Q: What does PET-OMAD-S (machine-learned potential) give for trigonal SnGe7 in P3m1?
A: The unit cell volume is 193.9 Å³ and the number of formula units Z is 1.